{"compound": "HfMg2MnO6", "space_group": "R3, rhombohedral", "system": "at a temperature of 300 K", "method": "r²SCAN+U", "50% quantile of the κ_L-weighted phonon frequency distribution [cm-1]": 68, "90% quantile of the κ_L-weighted phonon frequency distribution [cm-1]": 190}
{"compound": "Mo4RhV5", "space_group": "P4/mmm, tetragonal", "method": "r²SCAN", "N_3d(E_F) of V in states/(eV·V atom)": 0.71, "N_4d(E_F) of Mo in states/(eV·Mo atom)": 0.40, "N_4d(E_F) of Rh in states/(eV·Rh atom)": 0.72}
{"compound": "silica", "space_group": "I-43m, cubic", "system": "at a temperature of 300 K", "method": "r²SCAN", "lattice thermal conductivity κ_L [W/mK]": 2.8, "lattice thermal conductivity without isotope scattering [W/mK]": 2.8, "lattice heat diffusivity [mm²/s]": 2.1, "C_V/V [MJ/(m³ K)]": 1.31, "lab value": "SiO2 (amorphous, vitreous silica): thermal conductivity = 1.4 W/(m K) (298 K)"}
{"compound": "CuFe2InSe4", "space_group": "I-42m, tetragonal", "method": "r²SCAN", "average self-force constant of Cu [N/m]": 65, "average self-force constant of Fe [N/m]": 106, "average self-force constant of In [N/m]": 131, "average self-force constant of Se [N/m]": 127}
{"compound": "Fe3GeSn", "space_group": "R-3m, rhombohedral", "system": "120° spin structure", "method": "PBEsol", "average nearest-neighbour interatomic distance [Å]": 2.508}
{"compound": "AlPt2Y2", "space_group": "Immm, orthorhombic", "method": "r²SCAN", "L*": 79, "a* value": 0.00, "CIE 1976 b* coordinate": 16, "CIELAB chroma": 16}
{"compound": "S6TaTi3", "space_group": "R-3, rhombohedral", "method": "r²SCAN", "ω_ln [meV]": 13.5, "London magnetic penetration depth of the defect-free crystal from r2SCAN [nm]": 95, "r2SCAN superconducting coherence length in the clean limit [nm]": 30, "Fermi-surface variation of the superconducting energy gap Δ calculated with r2SCAN [%]": 54, "λ⟨ω²⟩ (r2SCAN) [meV²]": 352}
{"compound": "Sc2ZrAs3", "space_group": "I4/mmm", "method": "SCAN+rVV10", "formation energy per atom [eV atom⁻¹]": -1.5}
{"compound": "F6Hg2Si", "space_group": "P-1, triclinic", "method": "HSE06", "calculated direct band gap [eV]": 4.10, "calculated band gap with SOC [eV]": 4.09, "calculated smallest same-k valence-to-conduction gap with SOC [eV]": 4.09}
{"compound": "IrMg3O6", "space_group": "R3, rhombohedral", "system": "u: 5.3, double counting: following, bands: pbesol, kelvin: 600", "method": "PBEsol+DMFT at 600 K with U = 5.3 eV and no U on the anions, paramagnetic", "band gap of the paramagnetic state from DMFT [eV]": 0.0, "DMFT quasiparticle mass enhancement m*/m_b": 1.36, "Sommerfeld coefficient γ per formula unit from DMFT [mJ/(mol K²)]": 24.9, "maximum single-axis long-lived local moment of the paramagnetic phase from DMFT [Bohr magnetons]": 0.59, "maximum DMFT instantaneous local moment √⟨m_z²⟩ [Bohr magnetons]": 1.60}
{"compound": "Sc5Si3", "space_group": "P63/mcm, hexagonal", "system": "dilute As solute", "method": "r²SCAN", "remark": "it replaces Si", "enthalpy of solution at saturation [eV]": -0.11, "solute relaxation volume [Å³ per solute atom]": -0.8}
{"compound": "Ag3CuRu2", "space_group": "Amm2, orthorhombic", "system": "(001) biaxial strain, ε = -0.75%", "method": "PBEsol+DMFT", "largest long-lived d-shell local moment in the paramagnetic state [Bohr magnetons]": 0.852, "maximum instantaneous local moment of a d shell [Bohr magnetons]": 1.732, "mass enhancement factor": 1.793}
{"compound": "Al4IrRhSr2", "space_group": "Amm2, orthorhombic", "method": "r²SCAN", "density of states at the Fermi energy including spin-orbit interaction [per eV per atom]": 0.44}
{"compound": "NaNbO2", "space_group": "P63/mmc, hexagonal", "method": "r²SCAN", "net magnetization [μB per atom]": 0.0}
{"compound": "ScZr12In3", "space_group": "P4/mmm", "method": "r²SCAN", "formation energy per atom [eV atom⁻¹]": -0.2}
{"compound": "Ag2CdS4Si", "space_group": "I-42m, tetragonal", "system": "element: Cd", "method": "an NMR calculation (GIPAW in r²SCAN-L)", "¹¹³Cd shielding span Ω [ppm]": 127.3}
{"compound": "Mg2N4SrW", "space_group": "Pmn21, orthorhombic", "method": "r²SCAN", "remark": "signs depend on the cell's orientation", "d15 coefficient [pC/N]": 1.7, "d24 coefficient [pC/N]": 16.4, "d31 coefficient [pC/N]": 5.6, "d32 coefficient [pC/N]": 0.1, "d33 coefficient [pC/N]": -7.4}
{"compound": "Zn2Y (BaFe6O11Zn)", "method": "r²SCAN+U", "hole effective density of states (Nv) at room temperature [cm⁻³]": 1.7e+20, "energy offset ΔE to the next same-spin valence band [eV]": 0.02, "absolute energy difference between the majority- and minority-spin VBMs [eV]": 0.50}
{"compound": "F13Nb2", "space_group": "P-1, triclinic", "method": "r²SCAN+rVV10", "bulk modulus B_0 [GPa]": 13}
{"compound": "AuCa5Zn4", "space_group": "P4/mmm, tetragonal", "method": "r²SCAN", "interband contribution to ε_2 at 0.5 eV": 46, "interband contribution to ε_2 at 0.75 eV": 17, "interband contribution to ε_2 at 1 eV": 8.3, "interband contribution to ε_2 at 1.25 eV": 5.2, "interband contribution to ε_2 at 1.5 eV": 4.1, "interband contribution to ε_2 at 2 eV": 4.7}
{"compound": "CrO6RhSn", "space_group": "P42nm, tetragonal", "method": "r²SCAN+U", "magnitude of the spin contribution to the chromium magnetic moment in the presence of SOC [Bohr magnetons]": 2.05, "magnitude of the spin contribution to the rhodium magnetic moment in the presence of SOC [Bohr magnetons]": 0.60, "net spin moment with SOC [μB per formula unit]": 1.01}
{"compound": "AgCuS", "space_group": "Pnma", "system": "P on S's site, in the growth that favours it most", "method": "r²SCAN with HSE06 band edges", "formation energy at the VBM for charge state 0 [eV]": 1.73, "formation energy at the VBM for charge state -1 [eV]": 1.77}
{"compound": "AgInS5Zn3", "space_group": "P1, triclinic", "system": "Zn-site Al (Al_Zn), Wyck. 1a, frac. coords. 0.5 0.94 0.79, most defect-favoring growth limit", "method": "r²SCAN with HSE06 band edges", "remark": "further charges may be stable", "formation energy at the VBM for charge state +1 [eV]": -1.17, "formation energy at the VBM for charge state -1 [eV]": 3.94}
{"compound": "PtSiTm(1 0 1) slab", "space_group": "Pnma, orthorhombic", "system": "terminated by Tm2PtSi over Pt", "method": "r²SCAN", "displacement of surface silicon atoms away from the middle of the slab [Å]": -0.08, "displacement of surface platinum atoms away from the middle of the slab [Å]": -0.35, "displacement of surface thulium atoms away from the middle of the slab [Å]": -0.06}